{"formula": "tetragonal AgAu₆Al", "sg": "P4/mmm, no. 123", "xc": "r2SCAN meta-GGA", "E_above_hull [meV/atom]": 32, "cohesive energy [eV per atom]": 3.50, "D(E_F) [per eV per atom]": 0.30, "bare linear specific-heat coefficient γ_b [mJ/(mol K²)]": 5.60, "density ρ [g/cm3]": 15.99, "formation energy E_f calculated with spin–orbit coupling (SOC) [eV per atom]": -0.135}
{"formula": "monoclinic Ce₄CS₃", "sg": "P2/c, no. 13", "xc": "r2SCAN meta-GGA", "E_above_hull [meV/atom]": 0.0, "cohesive energy [eV per atom]": 5.90, "D(E_F) [per eV per atom]": 0.59, "bare linear specific-heat coefficient γ_b [mJ/(mol K²)]": 11.12, "density ρ [g/cm3]": 5.97}
{"formula": "tetragonal Gd₄SiS₃", "sg": "I4/mmm, no. 139", "xc": "r2SCAN meta-GGA", "E_above_hull [meV/atom]": 0.0, "cohesive energy [eV per atom]": 5.66, "D(E_F) [per eV per atom]": 0.37, "bare linear specific-heat coefficient γ_b [mJ/(mol K²)]": 6.96, "density ρ [g/cm3]": 6.83}
{"formula": "cubic Zr₆Zn₂₃Si", "sg": "Fm3̄m, no. 225", "xc": "r2SCAN meta-GGA", "E_above_hull [meV/atom]": 0.0, "cohesive energy [eV per atom]": 2.76, "D(E_F) [per eV per atom]": 0.24, "bare linear specific-heat coefficient γ_b [mJ/(mol K²)]": 17.1, "density ρ [g/cm3]": 7.47}
{"formula": "EuCoOS", "sg": "P63mc", "xc": "r2SCAN meta-GGA", "E_above_hull [meV/atom]": 0.0, "cohesive energy [eV per atom]": 5.10, "D(E_F) [per eV per atom]": 0.37, "bare linear specific-heat coefficient γ_b [mJ/(mol K²)]": 3.48, "density ρ [g/cm3]": 6.24}
{"formula": "orthorhombic La₆CuIn₅", "sg": "Cmmm, no. 65", "xc": "r2SCAN meta-GGA", "E_above_hull [meV/atom]": 58, "cohesive energy [eV per atom]": 3.81, "D(E_F) [per eV per atom]": 0.86, "bare linear specific-heat coefficient γ_b [mJ/(mol K²)]": 24.2, "density ρ [g/cm3]": 6.75}
{"formula": "tetragonal TaMo₃", "sg": "P4/nmm, no. 129", "xc": "r2SCAN meta-GGA", "E_above_hull [meV/atom]": 0.0, "cohesive energy [eV per atom]": 6.35, "D(E_F) [per eV per atom]": 0.36, "bare linear specific-heat coefficient γ_b [mJ/(mol K²)]": 3.40, "density ρ [g/cm3]": 12.04, "formation energy E_f calculated with spin–orbit coupling (SOC) [eV per atom]": -0.144}
{"formula": "tetragonal Sr₂Pd₃AgAs₄", "sg": "P4̄m2, no. 115", "xc": "r2SCAN meta-GGA", "E_above_hull [meV/atom]": 21, "cohesive energy [eV per atom]": 3.79, "D(E_F) [per eV per atom]": 0.30, "bare linear specific-heat coefficient γ_b [mJ/(mol K²)]": 7.0, "density ρ [g/cm3]": 7.32}
{"formula": "Ca3Fe2Ge4", "sg": "C2/m", "xc": "r2SCAN meta-GGA", "E_above_hull [meV/atom]": 81, "cohesive energy [eV per atom]": 3.91, "D(E_F) [per eV per atom]": 0.33, "bare linear specific-heat coefficient γ_b [mJ/(mol K²)]": 7.02, "density ρ [g/cm3]": 4.67}
{"formula": "rhombohedral Y₃ScNi₈", "sg": "R3m, no. 160", "xc": "r2SCAN meta-GGA", "E_above_hull [meV/atom]": 9, "cohesive energy [eV per atom]": 4.86, "D(E_F) [per eV per atom]": 0.45, "bare linear specific-heat coefficient γ_b [mJ/(mol K²)]": 12.7, "density ρ [g/cm3]": 7.38}
{"formula": "monoclinic Sc₄ZnGa", "sg": "P2₁/m, no. 11", "xc": "r2SCAN meta-GGA", "E_above_hull [meV/atom]": 6, "cohesive energy [eV per atom]": 3.82, "D(E_F) [per eV per atom]": 0.78, "bare linear specific-heat coefficient γ_b [mJ/(mol K²)]": 11.04, "density ρ [g/cm3]": 4.26}
{"formula": "tetragonal AgCrTeF₂", "sg": "P4/mmm, no. 123", "xc": "r2SCAN meta-GGA", "E_above_hull [meV/atom]": 113, "cohesive energy [eV per atom]": 3.73, "D(E_F) [per eV per atom]": 0.15, "bare linear specific-heat coefficient γ_b [mJ/(mol K²)]": 1.80, "density ρ [g/cm3]": 6.00, "formation energy E_f calculated with spin–orbit coupling (SOC) [eV per atom]": -1.648}